Computed values

| Formula | Space group | Case | Method | Computed electronic band gap of the surface [eV] |
|---|---|---|---|---|
| Cd2Zn2Te3Se | C2 | (101) surface, ending in Cd2Zn2Te3Se over Cd2Zn2Te3Se | r2SCAN+rVV10 | 1.31 |